DFT results

Crystal  Space group  Method  net spin moment [μB per atom]
V2Pd8Ga  C2/m  r²SCAN  0.00